At the r2SCAN+rVV10 level, LiGeCl3 (R3c) shows a magnetic moment of 0.00 μB per atom.

According to r2SCAN+U, manganese selenite (P2_1/c) (at a temperature of 300 K) has a lattice thermal conductivity of 0.90 W/(m K), an isotopically pure lattice thermal conductivity of 0.90 W/(m K), a lattice thermal conductivity in 100 nm grains of 0.83 W/(m K), a lattice thermal diffusivity of 0.42 mm²/s, an isochoric heat capacity of 2.16 MJ/(m³ K) and a heat capacity weighted anharmonic linewidth percent of frequency of 7.7.

According to MS0, As replacing Se (AsSe) (site 5 of 5) in Mg3Cd3Se5Te (P3m1) (site fraction 1/20) (remark: doubtful: it includes the strain energy of another functional's geometry) has a substitution energy of 2.92 eV.

According to r2SCAN, Sc10Tl3Sb3 (P-62m) has a density of 6.33 g/cm³, an energy above competing phases of -14 meV/atom, a cohesive energy of 4.08 eV/atom and a states at Fermi level of 0.45 per eV per atom.

According to r2SCAN+rVV10 and r2SCAN, zinc phosphorus trisulfide (R-3) has an electron Frohlich coupling of 1.18, an electron polaron binding of 32 meV, an electron polaron mass of 0.42 m_e, a hole Frohlich coupling of 1.94, a hole polaron binding of 52 meV and a hole polaron mass of 1.4 m_e.

According to r2SCAN+rVV10 with HSE06 band edges, I replacing Te (ITe) in molybdenum ditelluride (P-6m2) (2h site at (1/3, 2/3, 0.08)) has a transition level above valence band (+1/0) of 1.05 eV, a transition level below conduction band (+1/0) of 0.23 eV, a transition level above valence band (0/-1) of 1.24 eV and a transition level below conduction band (0/-1) of 0.04 eV.

At the r2SCAN+U level, In2GaCrO6 (R3) shows a magnetisation of 0.32 T.

At the WC level, Sn3Ge2 (Cm) (remark: doubtful: it includes the strain energy of another functional's geometry) shows a formation energy of 0.07 eV per atom.

According to r2SCAN, ScTaMn4 (R3m) has a sizes of spin moments (with spin-orbit coupling, Sc) of 0.27 μB, a sizes of spin moments (with spin-orbit coupling, Ta) of 0.70 μB, a sizes of spin moments (with spin-orbit coupling, Mn) of 2.73 μB and a net spin moment (with spin-orbit coupling) of 4.19 μB per formula unit.

At the r2SCAN level, EuOsO4 (P-1) shows a magnetisation of 0.92 T and a spin polarisation at Fermi level of 82 %.

According to r2SCAN + SOC, holes in CaGe2 (P63mc) (remark: The undoped crystal's own electrons and holes change the coefficient by 10 μV/K or more up to 10²⁰ per cm³ at 300 K, up to 10²⁰ at 600 K and up to 10²⁰ at 900 K, and the second set's often at heavier doping and lower temperature too. Those values, of which some even have their sign reversed, hang on the overlap, and on giving electrons and holes the same relaxation time. r2SCAN can close a real gap. HSE06 gives these bands no gap) has a Seebeck coefficient at 600 K (doping 1e+18 per cm³) of -67 μV/K, a Seebeck coefficient at 600 K (doping 1e+19 per cm³) of -66 μV/K and a Seebeck coefficient at 600 K (doping 1e+20 per cm³) of -56 μV/K.

At the BLYP level, Ti4CrWAl2Ga2 (P2/m) (2 + 2 superlattice) shows a density of states within about 0.4 eV of the Fermi level of 0.710 states/eV per atom, a spin polarisation near the Fermi level of -15.32 % and a largest spin moment on one atom of 2.664 μB.